Calculated properties

Q: What does r2SCAN+SOC give for potassium pentazolate (Pnma)?
A: The valence spin splitting is 0.00 meV, the valence spin splitting coefficient α is 0.00 eV Å, the conduction spin splitting is 0.00 meV and the conduction spin splitting coefficient α is 0.00 eV Å.